DFT results

Formula  Space group  System  Functional  Remark  Result
Cu2YBaO5  P4/mmm  -  r2SCAN meta-GGA  -  average spin moment per Cu atom including induced moments 1.06 Bohr magnetons
Mg2Sn3O8  C2/m  -  r2SCAN meta-GGA  -  average on-site IFC (Mg) 136 N/m; average on-site IFC (Sn) 452 N/m; average on-site IFC (O) 217 N/m
CoLaGeP  P4/nmm  -  PET-OMat-S (machine-learned potential)  -  atomic volume 19.8 A^3/atom
Sr6Te5Se  C2/m  -  r2SCAN+rVV10 shifted to the HSE06 gap  -  computed absorption onset relative to the band gap 0.71 eV; threshold energy for direct absorption of 10 per micrometer 3.37 eV; absorption coefficient at 589 nm from direct transitions 0.00 per μm; photovoltaic efficiency limit of a 0.5 μm film from direct optical transitions 2.2 %
germanium (Ge)  -  B–H defect pair (B_Ge–H_i)  HSE06 hybrid DFT  -  E_bind (isolated defects minus complex) for Fermi level at the valence band maximum 0.80 eV; E_bind (isolated defects minus complex) for Fermi level in the middle of the gap 0.80 eV; E_bind (isolated defects minus complex) for Fermi level at the conduction band minimum 0.20 eV; E_bind (isolated defects minus complex) for neutral pair from neutral constituents 1.47 eV
AgBa2As  R-3m  -  r2SCAN meta-GGA  -  computed minimum direct band gap 0.941 eV
SnAlO3  P-31m  Cd incorporated on the Al sublattice (Cd_Al), on 1 of 6 sublattice sites  DFT-LDA  -  total magnetic moment per cell 1 Bohr magnetons; largest local magnetic moment (spin contribution) 0.125 Bohr magnetons
Sr(BrO3)2·H2O  C2/c  n-type carriers  r2SCAN + SOC  -  peak thermoelectric power factor per relaxation time at 300 K 14 ×10¹⁰ W/(m K² s); peak thermoelectric power factor per relaxation time at 600 K 27 ×10¹⁰ W/(m K² s); peak thermoelectric power factor per relaxation time at 900 K 35 ×10¹⁰ W/(m K² s)
Zn2AgMgCa  Imm2  -  r2SCAN meta-GGA  -  absorptive part of the interband relative permittivity at 3 eV 4.7; absorptive part of the interband relative permittivity at 5 eV 2.9
AuPtSb4  P21/c  -  r2SCAN meta-GGA  -  atomic volume 24.2 A^3/atom
Zn3NiZr4  P4/mmm  -  SevenNet-0 (machine-learned potential)  -  formation enthalpy -0.28 eV per atom
Sc4CPS2  P2/m  -  r2SCAN meta-GGA  -  reflectivity at 450 nm 36 %; reflectivity at 550 nm 36 %; reflectivity at 633 nm 34 %; reflectivity at 650 nm 33 %
RhNb  Amm2  -  r2SCAN meta-GGA  -  Nb 4d orbital occupancy per atom 4.1; niobium 4d band centre (filled states only, Fermi level at zero) -2.62 eV; Rh 4d orbital occupancy per atom 8.2; rhodium 4d band centre (filled states only, Fermi level at zero) -3.19 eV
rubidium ferrite (RbFeO2)  Pbca  -  r2SCAN+U shifted to the HSE06 gap  -  long-wavelength refractive index 1.85; electronic part of the relative permittivity (εel) 3.41; real part of the complex refractive index at 589 nm 1.90; optical birefringence (λ → ∞) 0.014; 589 nm birefringence 0.016; Vd 23
CaPtAg  Cmcm  -  r2SCAN meta-GGA  -  reflectivity at 450 nm 45 %; reflectivity at 550 nm 52 %; reflectivity at 633 nm 58 %; reflectivity at 650 nm 58 %
CdHg6Se5Te2  R3m  on the lattice of MgHg6Se5Te2  GGA-PBEsol  without LO-TO splitting  maximum zone-center phonon frequency (no LO-TO splitting) 188 cm-1